Calculated properties

Crystal, Space group, Functional, Volume of the conventional unit cell (Z = 2) [Å³]
TiBeSi2, P4/nmm, DFT (r2SCAN), 101.3